First-principles data

At the r²SCAN+U level, NiTiP2O8 in P21/m, no. 11 shows an E(VB) − E(VB−1) in the spin channel of the valence-band maximum of 0.02 eV.
At the r2SCAN meta-GGA level, SnIn2AgSr in I4mm, no. 107 shows a density of states at the Fermi level with spin-orbit coupling of 0.18 per eV per atom.
At the r2SCAN meta-GGA level, Ti7Ca2O16 in R-3, no. 148 shows a linear strain along a (%) per 1% increase in volume of 0.35 and a percent c-axis strain at 1% volumetric strain of 0.30.
At the r²SCAN+rVV10 with HSE06 band edges level, orthorhombic Ag2GeS3(010) with an emplectite BiCuS2(001) overlayer shows a valence band offset ΔE_v (positive if lower in Ag2GeS3) of -0.267 eV and a conduction band offset ΔE_c (positive if lower in Ag2GeS3) of -0.686 eV.
According to r²SCAN+rVV10, AuRbTe2 in P4/mbm, no. 127 has a computed E_gap of 0.96 eV.
According to r²SCAN+rVV10, Ac2PmTl3Se6 in C2/m, no. 12 has a hole effective mass perpendicular to the ab plane of 0.24 m_e, an a-axis hole mass m_h,a of 0.43 m_e and a b-axis hole effective mass of 0.43 m_e.
At the r2SCAN meta-GGA level, Ti6AlGa2N3 in C2/c shows a D(E) averaged from about 0.4 eV below to about 0.4 eV above E_F of 0.438 states/eV per atom and a configurational energy relative to the ordered C2/m structure containing 67% unlike pairs of 0.002 meV per atom.
According to r²SCAN with HSE06 band edges, H in an interstitial position (H_{i}) in sodium thiosulfate in P21/c, no. 14 (at the chemical potential limit most favorable to the defect) has an E_form at the VBM (q = +1) of -0.56 eV, an E_form at the VBM (q = 0) of 1.25 eV and an E_form at the VBM (q = -1) of 4.54 eV.